First-principles data

PET-MAD-S 1.6+D3(BJ) (machine-learned potential) gives trigonal Ga1 In1 N3 Sc1 [#156] (+0.75% biaxial strain in the (0001) plane) a strain-induced change in total energy of 1.913 meV per atom and an average in-plane normal stress (+ tensile, − compressive) of 3.680 GPa.